First-principles data

- InIrSe3 (space group C2/m, monoclinic): DFT-r2SCAN entropy of lattice vibrations at 50 K 22.0 J/(mol K), entropy of lattice vibrations at 100 K 64.5 J/(mol K), entropy of lattice vibrations at 200 K 133.0 J/(mol K), entropy of lattice vibrations at 298 K 179.0 J/(mol K), entropy of lattice vibrations at 600 K 263.5 J/(mol K), entropy of lattice vibrations at 1000 K 326.5 J/(mol K)
- La2BiSb (space group R-3m, rhombohedral): r2SCAN+rVV10 distance to the convex hull 0.0 meV per atom, atomisation energy per atom 4.86 eV/atom, electronic density of states at the Fermi level N(EF) 0.08 per eV per atom, unenhanced Sommerfeld coefficient γ 0.72 mJ/(mol K²), theoretical density 7.10 g/cm³, energy of formation including the spin-orbit interaction -1.412 eV/atom
- Ni3Al:Cu (7 Cu_Ni per 15 Ni sites): DFT-r2SCAN volume change relative to the constituent elements -6.80 %, enthalpy of formation -0.351 eV/atom, energy above the convex hull of competing phases 0.019 eV/atom
- SrGe2 (strontium digermanide) (space group I4_1/amd, tetragonal): r2SCAN, harmonic ratio of upper to lower edge energy of the lowest-energy phonon gap with the r2SCAN meta-GGA (taken as 1 if gapless) 1.16, DFT-r2SCAN zero point energy 22.1 meV per atom, r2SCAN vibrational entropy at 298 K 125.4 J/(mol K)
- Ba2CoPdO6 (space group C2/m, monoclinic): r2SCAN+U distance to the convex hull 50 meV per atom, electronic density of states at the Fermi level N(EF) 0.42 per eV per atom, unenhanced Sommerfeld coefficient γ 9.9 mJ/(mol K²), theoretical density 6.61 g/cm³
- Ti8Mo2NiPt (space group I4/mmm, tetragonal): PBEsol+DMFT Sommerfeld coefficient 41.18 mJ/(mol K²)
- Ir2AgZn9 (space group P4/mmm, tetragonal): DFT-r2SCAN distance to the convex hull 51 meV per atom, atomisation energy per atom 2.70 eV/atom, electronic density of states at the Fermi level N(EF) 0.27 per eV per atom, unenhanced Sommerfeld coefficient γ 7.6 mJ/(mol K²), theoretical density 10.69 g/cm³, energy of formation including the spin-orbit interaction -0.162 eV/atom
- Sn3AsTeSe (space group P2_1/m, monoclinic): r2SCAN+rVV10 distance to the convex hull 77 meV per atom, atomisation energy per atom 3.32 eV/atom, electronic density of states at the Fermi level N(EF) 0.36 per eV per atom, unenhanced Sommerfeld coefficient γ 5.10 mJ/(mol K²), theoretical density 6.37 g/cm³, energy of formation including the spin-orbit interaction -0.199 eV/atom
- Pr8Ni4O17 (space group C2, monoclinic), element: O: r2SCAN+U, harmonic r2SCAN+U top-to-bottom frequency ratio of the first phonon gap (1 if gapless) 1.01, r2SCAN+U ZPE 54.5 meV per atom, vibrational contribution to the entropy at T = 298 K from r2SCAN with a Hubbard U correction 670 J/(mol K), average phonon frequency of O (r2SCAN+U) 370 cm⁻¹, r2SCAN+U mean force constant of O 148 N/m, 1D u_rms(O) at 0 K (r2SCAN+U) 0.0596 Å
- Hf3Zr3NiSb2 (space group P-62m, hexagonal): DFT-r2SCAN distance to the convex hull 0.0 meV per atom, atomisation energy per atom 5.75 eV/atom, electronic density of states at the Fermi level N(EF) 0.60 per eV per atom, unenhanced Sommerfeld coefficient γ 12.69 mJ/(mol K²), theoretical density 9.80 g/cm³, energy of formation including the spin-orbit interaction -0.650 eV/atom
- Pd4Au5Zn2 (space group P2/m, monoclinic): DFT-r2SCAN distance to the convex hull 57 meV per atom, atomisation energy per atom 3.55 eV/atom, electronic density of states at the Fermi level N(EF) 0.27 per eV per atom, unenhanced Sommerfeld coefficient γ 7.0 mJ/(mol K²), theoretical density 14.51 g/cm³, energy of formation including the spin-orbit interaction -0.240 eV/atom
- SrRuO3 (SRO) (space group Imma, orthorhombic): PBEsol+DMFT Sommerfeld coefficient 38.285 mJ/(mol K²); vs measured: SrRuO3 (Pnma): Sommerfeld coefficient 33 mJ/(mol K²)
- YScW2C3 (space group Cm, monoclinic): DFT-r2SCAN distance to the convex hull 25 meV per atom, atomisation energy per atom 7.15 eV/atom, electronic density of states at the Fermi level N(EF) 0.24 per eV per atom, unenhanced Sommerfeld coefficient γ 3.92 mJ/(mol K²), theoretical density 9.14 g/cm³, energy of formation including the spin-orbit interaction -0.432 eV/atom
- bixbyite scandium oxide (Sc2O3): r2SCAN, harmonic, at constant volume molar heat capacity at constant volume at 298 K (harmonic, r²SCAN) 94.0 J/(mol K); vs measured: heat capacity 94.55 J/(mol K) (300 K)
- TaMn (space group Pm-3m, cubic): PBEsol+DMFT Sommerfeld coefficient 1.350 mJ/(mol K²)
- YTa7O19 (space group P-6c2): DFT-r2SCAN V(300 K) 12.42 Å³ per atom, crystal density (300 K) 8.21 g/cm³, static-lattice bulk modulus 202 GPa, bulk modulus K at T = 0 K 199 GPa, bulk modulus K at T = 300 K 197 GPa, Cp at 300 K 508 J/(mol K)
- CePdSbH (space group P3m1, trigonal): DFT-r2SCAN distance to the convex hull 0.0 meV per atom, atomisation energy per atom 4.17 eV/atom, electronic density of states at the Fermi level N(EF) 0.44 per eV per atom, unenhanced Sommerfeld coefficient γ 4.12 mJ/(mol K²), theoretical density 8.11 g/cm³, energy of formation including the spin-orbit interaction -0.925 eV/atom
- CaTiIr (space group P4/nmm): DFT-r2SCAN distance to the convex hull 24 meV per atom, atomisation energy per atom 5.27 eV/atom, electronic density of states at the Fermi level N(EF) 1.25 per eV per atom, unenhanced Sommerfeld coefficient γ 8.82 mJ/(mol K²), theoretical density 7.01 g/cm³, energy of formation including the spin-orbit interaction -0.640 eV/atom
- YAlTiO5 (space group Pbam): DFT-r2SCAN entropy of lattice vibrations at 50 K 4.0 J/(mol K), entropy of lattice vibrations at 100 K 20.8 J/(mol K), entropy of lattice vibrations at 200 K 72.0 J/(mol K), entropy of lattice vibrations at 298 K 121.6 J/(mol K), entropy of lattice vibrations at 600 K 236.8 J/(mol K), entropy of lattice vibrations at 1000 K 332.8 J/(mol K)
- Ti6CN (space group P-31c, trigonal): DFT-r2SCAN heat capacity at constant volume (50 K) 20.8 J/(mol K), heat capacity at constant volume (100 K) 74.4 J/(mol K), heat capacity at constant volume (200 K) 136.0 J/(mol K), heat capacity at constant volume (298 K) 163.2 J/(mol K), heat capacity at constant volume (600 K) 188.8 J/(mol K), heat capacity at constant volume (1000 K) 195.2 J/(mol K)
- Ca4Au3Ge (space group I4/mmm, tetragonal): DFT-r2SCAN distance to the convex hull 50 meV per atom, atomisation energy per atom 3.59 eV/atom, electronic density of states at the Fermi level N(EF) 0.43 per eV per atom, unenhanced Sommerfeld coefficient γ 8.16 mJ/(mol K²), theoretical density 7.25 g/cm³, energy of formation including the spin-orbit interaction -0.775 eV/atom
- Ni5Ge (space group C2/m): PBEsol+DMFT Sommerfeld coefficient 32.466 mJ/(mol K²)
- FePd4CuGa2 (space group P4/mmm, tetragonal): DFT-r2SCAN distance to the convex hull 61 meV per atom, atomisation energy per atom 4.26 eV/atom, electronic density of states at the Fermi level N(EF) 0.41 per eV per atom, unenhanced Sommerfeld coefficient γ 7.84 mJ/(mol K²), theoretical density 10.21 g/cm³
- TiCu (space group Pmma, orthorhombic): PBEsol+DMFT Sommerfeld coefficient 8.214 mJ/(mol K²); vs measured: Cu0.5Ti0.5 (alloy, amorphous): Sommerfeld coefficient 4.24 mJ/(mol K²) (melt-spun ribbon, pulse calorimetry)